ZrSb2H (R3m) by optB86b-vdW -> unit-cell volume (hexagonal axes, 12 atoms) 250.2 Å³, volume per atom 20.85 Å³
Zn2SnSiO6 (R3) by DFT-PBEsol -> cell volume (hexagonal axes) 294.9 Å³, number of atoms in the cell 30, volume per atom 9.831 Å³
NaBiZrTiO6 (Cm) by DFT-PBE -> cell volume (Z = 2) 330.8 Å³
Ca3Pd5Al6 (Pmmn) by DFT-r2SCAN -> unit cell volume (28 atoms) 515.5 Å³, volume per atom 18.41 Å³